Task: estimate the DFT-r2SCAN result for NiPdCuZn [F-43m, #216].
Answer: interband ε2 (3 eV) 8.8 and interband ε2 (5 eV) 4.9

Q: What does DFT-r2SCAN give for La21Mn8C12Sb7 [Fm-3m]?
A: The interband ε2 (0.5 eV) is 21, the interband ε2 (0.75 eV) is 22, the interband ε2 (1 eV) is 22, the interband ε2 (1.25 eV) is 21, the interband ε2 (1.5 eV) is 13 and the interband ε2 (2 eV) is 11.

Q: What does r²SCAN+rVV10 give for Ba₂CuAsP [Pmmn, #59]?
A: The interband ε2 (3 eV) is 5.9 and the interband ε2 (5 eV) is 7.1.

Q: What does DFT-r2SCAN give for Zr₅Pt [Cmmm, #65]?
A: The interband ε2 (3 eV) is 16 and the interband ε2 (5 eV) is 10.

Q: What does DFT-r2SCAN give for Ba₂Au₄GaSn₃ [P-4m2, #115]?
A: The interband ε2 (0.5 eV) is 44, the interband ε2 (0.75 eV) is 30, the interband ε2 (1 eV) is 22, the interband ε2 (1.25 eV) is 21, the interband ε2 (1.5 eV) is 22 and the interband ε2 (2 eV) is 17.

Q: What does DFT-r2SCAN give for TaWZn₄ [F-43m, #216]?
A: The interband ε2 (0.5 eV) is 49, the interband ε2 (0.75 eV) is 26, the interband ε2 (1 eV) is 21, the interband ε2 (1.25 eV) is 32, the interband ε2 (1.5 eV) is 26 and the interband ε2 (2 eV) is 19.

Q: What does DFT-r2SCAN give for Ag₁₂GaSn₃ [P4/mmm, #123]?
A: The interband ε2 (0.5 eV) is 69, the interband ε2 (0.75 eV) is 39, the interband ε2 (1 eV) is 25, the interband ε2 (1.25 eV) is 18, the interband ε2 (1.5 eV) is 14 and the interband ε2 (2 eV) is 5.0.

Q: What does DFT-r2SCAN give for Pt9CuGa2 [P4/mmm]?
A: The interband ε2 (0.5 eV) is 61, the interband ε2 (0.75 eV) is 51, the interband ε2 (1 eV) is 43, the interband ε2 (1.25 eV) is 28, the interband ε2 (1.5 eV) is 25 and the interband ε2 (2 eV) is 36.

Task: estimate the r²SCAN+U result for Sr₃Mn₂IrO₉ [P-3m1, #164].
Answer: interband ε2 (3 eV) 3.6 and interband ε2 (5 eV) 2.6

Q: What does DFT-r2SCAN give for Ca₂RhCu₃Ga₄ [P-4m2, #115]?
A: The interband ε2 (0.5 eV) is 68, the interband ε2 (0.75 eV) is 68, the interband ε2 (1 eV) is 42, the interband ε2 (1.25 eV) is 31, the interband ε2 (1.5 eV) is 27 and the interband ε2 (2 eV) is 14.

Task: estimate the DFT-r2SCAN result for YAu3 [Pm-3n].
Answer: interband ε2 (0.5 eV) 57, interband ε2 (0.75 eV) 71, interband ε2 (1 eV) 44, interband ε2 (1.25 eV) 23, interband ε2 (1.5 eV) 21 and interband ε2 (2 eV) 22

Task: estimate the DFT-r2SCAN result for Ca2Cu15Al2 [R-3m].
Answer: interband ε2 (0.5 eV) 159, interband ε2 (0.75 eV) 65, interband ε2 (1 eV) 35, interband ε2 (1.25 eV) 21, interband ε2 (1.5 eV) 12 and interband ε2 (2 eV) 10

Task: estimate the DFT-r2SCAN result for FeNiRh₂ [I-4m2, #119].
Answer: interband ε2 (0.5 eV) 70, interband ε2 (0.75 eV) 66, interband ε2 (1 eV) 61, interband ε2 (1.25 eV) 51, interband ε2 (1.5 eV) 53 and interband ε2 (2 eV) 39

Task: estimate the DFT-r2SCAN result for Sr2Ir2In [Immm].
Answer: interband ε2 (3 eV) 10 and interband ε2 (5 eV) 4.9

Task: estimate the DFT-r2SCAN result for Nb₁₀Si₃B₃ [Fmm2, #42].
Answer: interband ε2 (0.5 eV) 61, interband ε2 (0.75 eV) 51, interband ε2 (1 eV) 42, interband ε2 (1.25 eV) 33, interband ε2 (1.5 eV) 27 and interband ε2 (2 eV) 22

Q: What does DFT-r2SCAN give for LaAuAs [P3m1, #156]?
A: The interband ε2 (3 eV) is 13 and the interband ε2 (5 eV) is 7.9.

Q: What does DFT-r2SCAN give for Sr4GaAl [P4/mmm]?
A: The interband ε2 (3 eV) is 4.5 and the interband ε2 (5 eV) is 3.1.

Task: estimate the DFT-r2SCAN result for Sr₂PdAl₆ [P-3m1, #164].
Answer: interband ε2 (0.5 eV) 66, interband ε2 (0.75 eV) 61, interband ε2 (1 eV) 45, interband ε2 (1.25 eV) 39, interband ε2 (1.5 eV) 28 and interband ε2 (2 eV) 18

Q: What does DFT-r2SCAN give for tetragonal GdC₂?
A: The interband ε2 (3 eV) is 0.96 and the interband ε2 (5 eV) is 2.5.

Q: What does DFT-r2SCAN give for YScRh₂ [P4/mmm, #123]?
A: The interband ε2 (0.5 eV) is 83, the interband ε2 (0.75 eV) is 46, the interband ε2 (1 eV) is 35, the interband ε2 (1.25 eV) is 21, the interband ε2 (1.5 eV) is 15 and the interband ε2 (2 eV) is 9.8.

Task: estimate the DFT-r2SCAN result for Ti3Ir [Immm].
Answer: interband ε2 (0.5 eV) 59, interband ε2 (0.75 eV) 34, interband ε2 (1 eV) 35, interband ε2 (1.25 eV) 41, interband ε2 (1.5 eV) 37 and interband ε2 (2 eV) 28

Q: What does DFT-r2SCAN give for ordered SrGa₀.₅Al₁.₅ [Pmm2, #25]?
A: The interband ε2 (0.5 eV) is 22, the interband ε2 (0.75 eV) is 19, the interband ε2 (1 eV) is 9.9, the interband ε2 (1.25 eV) is 18, the interband ε2 (1.5 eV) is 21 and the interband ε2 (2 eV) is 8.8.

Q: What does DFT-r2SCAN give for Ca₄MgGa [C2/c, #15]?
A: The interband ε2 (0.5 eV) is 75, the interband ε2 (0.75 eV) is 50, the interband ε2 (1 eV) is 29, the interband ε2 (1.25 eV) is 17, the interband ε2 (1.5 eV) is 11 and the interband ε2 (2 eV) is 6.5.

Task: estimate the DFT-r2SCAN result for ordered Hf₀.₅Ti₀.₅Pd₂ [C2/m, #12].
Answer: interband ε2 (0.5 eV) 31, interband ε2 (0.75 eV) 28, interband ε2 (1 eV) 26, interband ε2 (1.25 eV) 14, interband ε2 (1.5 eV) 11 and interband ε2 (2 eV) 14

Q: What does DFT-r2SCAN give for CaZr2Zn3 [P4/mmm]?
A: The interband ε2 (3 eV) is 12 and the interband ε2 (5 eV) is 6.1.

Q: What does DFT-r2SCAN give for Au₂ZnAl [C2/m, #12]?
A: The interband ε2 (0.5 eV) is 61, the interband ε2 (0.75 eV) is 36, the interband ε2 (1 eV) is 28, the interband ε2 (1.25 eV) is 29, the interband ε2 (1.5 eV) is 28 and the interband ε2 (2 eV) is 27.

Q: What does DFT-r2SCAN give for YAu₂Si₂ [P4/nmm, #129]?
A: The interband ε2 (3 eV) is 15 and the interband ε2 (5 eV) is 8.3.

Q: What does DFT-r2SCAN give for Ca₂PdSi₃ [P6/mmm, #191]?
A: The interband ε2 (3 eV) is 13 and the interband ε2 (5 eV) is 5.8.

Task: estimate the DFT-r2SCAN result for LaRhCuSi₂ [I-4m2, #119].
Answer: interband ε2 (3 eV) 11 and interband ε2 (5 eV) 9.2

Q: What does DFT-r2SCAN give for U₂RuC₂ [I4/mmm, #139]?
A: The interband ε2 (0.5 eV) is 82, the interband ε2 (0.75 eV) is 43, the interband ε2 (1 eV) is 31, the interband ε2 (1.25 eV) is 33, the interband ε2 (1.5 eV) is 32 and the interband ε2 (2 eV) is 21.

Task: estimate the DFT-r2SCAN result for PtZnGe [F-43m, #216].
Answer: interband ε2 (3 eV) 6.3 and interband ε2 (5 eV) 4.3

Task: estimate the DFT-r2SCAN result for V₂MnCoIr₂Ga₂ [P-4m2, #115].
Answer: interband ε2 (0.5 eV) 68, interband ε2 (0.75 eV) 38, interband ε2 (1 eV) 25, interband ε2 (1.25 eV) 21, interband ε2 (1.5 eV) 21 and interband ε2 (2 eV) 18